## Mg2Co3Ni3C2 [Pmmm]
PET-OMat-S (machine-learned potential) results
cell volume: 108.5 Å³
number of formula units Z: 1

## MgPdInSn [P3m1]
GGA-PBEsol results
volume of the conventional unit cell (4 atoms): 90.10 Å³

## N5ScZr4 [No. 71]
r2SCAN meta-GGA results
cell volume V (20 atoms): 238.2 Å³

## InGa3S4 [P3m1]
PBE+D3(BJ) results
unit cell volume: 182.4 Å³
number of atoms in the cell: 8
volume per atom: 22.80 Å³

## Al4O10SiZr [No. 38]
HSE06 hybrid DFT results
volume of the conventional unit cell: 324.0 Å³
number of atoms in the cell: 32
volume per atom: 10.13 Å³

## chalcopyrite cadmium silicon diarsenide
SevenNet-l3i5+D3(BJ) (machine-learned potential) results
cell volume: 381.4 Å³
number of formula units Z: 4

## VFeSb [P63/mmc]
DFT-LDA results
remark: doubtful
volume of the unit cell: 82.94 Å³
number of formula units Z: 2

## LiPtSiY [No. 216]
GGA-PBEsol results
unit-cell volume (Z = 4): 259.9 Å³
volume per atom: 16.25 Å³

## CGa2S [No. 115]
r2SCAN meta-GGA results
unit cell volume: 63.04 Å³
number of atoms in the cell: 4

## Mg2SbN3 [C2/c]
SevenNet-l3i5 (machine-learned potential) results
volume of the unit cell (24 atoms): 315.8 Å³

## TaW2 [I4/mmm]
r2SCAN meta-GGA results
unit cell volume: 98.91 Å³
number of formula units Z: 2

## Ba2Mo2O4(OH)F7 [P1]
r2SCAN meta-GGA results
unit cell volume: 235.3 Å³
number of formula units Z: 1

## AlInN2 [No. 156]
PW91 results
conventional cell volume: 52.81 Å³
number of formula units Z: 1

## BaCaF4 [No. 166]
PET-MAD-S 1.6 (machine-learned potential) results
unit cell volume (hexagonal axes): 298.7 Å³
number of formula units Z: 3
volume per atom: 16.59 Å³

## HfO6Sr2Zr [No. 160]
SevenNet-0 (machine-learned potential) results
unit cell volume (hexagonal axes): 436.1 Å³
number of formula units Z: 3

## PbPd2 [No. 194]
AM05 results
unit-cell volume: 104.5 Å³
number of atoms in the cell: 6